Computed values

Task: estimate the DFT-r2SCAN result for AsCTaTi (P-3m1, #164).
Answer: volume 13.7 Å^3/atom

Q: What does DFT-r2SCAN give for Y2HfO5 (C2/m)?
A: The volume is 14.0 Å^3/atom.

Q: What does DFT-r2SCAN give for CuGe4Ni15 (P4/mmm, #123)?
A: The volume is 11.0 Å^3/atom.

Task: estimate the r2SCAN+U result for Ba3LaMo3O12 (P-1).
Answer: volume 13.9 Å^3/atom